Simulation summary

## Au2SnBi in Pmmn, no. 59
r²SCAN+rVV10 results
interband ε2 (0.5 eV): 120
interband ε2 (0.75 eV): 59
interband ε2 (1 eV): 39
interband ε2 (1.25 eV): 34
interband ε2 (1.5 eV): 32
interband ε2 (2 eV): 19

## Mg3GaAl in Immm, no. 71
r2SCAN results
interband ε2 (0.5 eV): 99
interband ε2 (0.75 eV): 64
interband ε2 (1 eV): 62
interband ε2 (1.25 eV): 54
interband ε2 (1.5 eV): 52
interband ε2 (2 eV): 31

## Hf2RhAl3 in R-3m
r2SCAN results
interband ε2 (3 eV): 9.9
interband ε2 (5 eV): 9.9

## Ti6Co2Ir in Immm, no. 71
r2SCAN results
interband ε2 (0.5 eV): 75
interband ε2 (0.75 eV): 51
interband ε2 (1 eV): 40
interband ε2 (1.25 eV): 36
interband ε2 (1.5 eV): 34
interband ε2 (2 eV): 30

## Mg4RhPt in C2/m, no. 12
r2SCAN results
interband ε2 (0.5 eV): 68
interband ε2 (0.75 eV): 42
interband ε2 (1 eV): 32
interband ε2 (1.25 eV): 25
interband ε2 (1.5 eV): 22
interband ε2 (2 eV): 12

## LaPd4Bi in F-43m, no. 216
r2SCAN results
interband ε2 (0.5 eV): 65
interband ε2 (0.75 eV): 23
interband ε2 (1 eV): 41
interband ε2 (1.25 eV): 32
interband ε2 (1.5 eV): 24
interband ε2 (2 eV): 20

## Sn2PSe in R-3m, no. 166
r2SCAN results
interband ε2 (3 eV): 19
interband ε2 (5 eV): 4.3

## MgRh3Al2 in P4/mmm, no. 123
r2SCAN results
interband ε2 (3 eV): 11
interband ε2 (5 eV): 4.8

## Ca5PdAg2 in Pbam
r2SCAN results
interband ε2 (0.5 eV): 77
interband ε2 (0.75 eV): 50
interband ε2 (1 eV): 35
interband ε2 (1.25 eV): 23
interband ε2 (1.5 eV): 16
interband ε2 (2 eV): 7.0

## PtTi2Se6 in C2/m, no. 12
r²SCAN+rVV10 results
interband ε2 (3 eV): 11
interband ε2 (5 eV): 6.1

## SrGa2 in Imma, no. 74
r2SCAN results
interband ε2 (0.5 eV): 25
interband ε2 (0.75 eV): 24
interband ε2 (1 eV): 23
interband ε2 (1.25 eV): 25
interband ε2 (1.5 eV): 28
interband ε2 (2 eV): 26

## Th5PSe4 in I4/mmm, no. 139
r²SCAN+rVV10 results
interband ε2 (3 eV): 4.6
interband ε2 (5 eV): 6.2

## Ti10Al3Sb3 in P-62m
r2SCAN results
interband ε2 (3 eV): 11
interband ε2 (5 eV): 8.6

## LaNi9Si4 in I4/mcm, no. 140
r2SCAN results
interband ε2 (3 eV): 9.7
interband ε2 (5 eV): 7.9

## Sc3NiGa3 in C2/m, no. 12
r2SCAN results
interband ε2 (0.5 eV): 53
interband ε2 (0.75 eV): 46
interband ε2 (1 eV): 38
interband ε2 (1.25 eV): 30
interband ε2 (1.5 eV): 23
interband ε2 (2 eV): 15

## InZrS2 in R3m
r2SCAN results
interband ε2 (3 eV): 10
interband ε2 (5 eV): 8.1

## Sc2Cu2Ga in Immm
r2SCAN results
interband ε2 (3 eV): 7.0
interband ε2 (5 eV): 8.5

## Sr2Zn3Ga in Cm
r2SCAN results
interband ε2 (3 eV): 8.9
interband ε2 (5 eV): 3.6

## Ti6GaSn in Pm-3
r2SCAN results
interband ε2 (3 eV): 12
interband ε2 (5 eV): 8.1

## LaNiPdSnSb in P4/nmm, no. 129
r2SCAN results
interband ε2 (0.5 eV): 39
interband ε2 (0.75 eV): 31
interband ε2 (1 eV): 22
interband ε2 (1.25 eV): 15
interband ε2 (1.5 eV): 14
interband ε2 (2 eV): 12

## MnCuSb2 in Amm2, no. 38
r2SCAN results
interband ε2 (3 eV): 15
interband ε2 (5 eV): 7.6

## Hf2ZrCu6 in P6/mmm, no. 191
r2SCAN results
interband ε2 (0.5 eV): 59
interband ε2 (0.75 eV): 50
interband ε2 (1 eV): 43
interband ε2 (1.25 eV): 46
interband ε2 (1.5 eV): 38
interband ε2 (2 eV): 24

## NiIr5Ga6 in P2/m, no. 10
r2SCAN results
interband ε2 (3 eV): 12
interband ε2 (5 eV): 7.4

## Sr5Al5Sb in P-6m2
r2SCAN results
interband ε2 (0.5 eV): 27
interband ε2 (0.75 eV): 23
interband ε2 (1 eV): 28
interband ε2 (1.25 eV): 27
interband ε2 (1.5 eV): 28
interband ε2 (2 eV): 19